Computed values

Calculations on rhombohedral Mg3(O2)4 in R-3m, no. 166 with r²SCAN+rVV10 yield a magnetic moment of 0.00 μB/formula unit.
Calculations on monoclinic In2Ge3Sb2 in Pm, no. 6 with HSE06+D3 yield a magnetic moment of 0.00 μB/formula unit.
Calculations on MnCdS2 in P-4m2 with HSE06 (remark: not the ground state) yield a magnetic moment of 5.0 μB/formula unit.
With r²SCANh, we obtain for triclinic Ag7Cd4NiGe4S16 in P1, no. 1 a magnetic moment of 1.00 μB/formula unit.
Calculations on tetragonal RbScH4 in P4/mmm, no. 123 with r²SCAN yield a magnetic moment of 0.00 μB/formula unit.
Calculations on Nb10Zn2C7 in Pm with r²SCAN yield a magnetic moment of 0.00 μB/formula unit.
With HSE06, we obtain for Rb2CrF5 in P4/mmm a magnetic moment of 0.00 μB/formula unit.
Calculations on Ba5Ca3Nb9O27 in R3 with r²SCAN yield a magnetic moment of 0.00 μB/formula unit.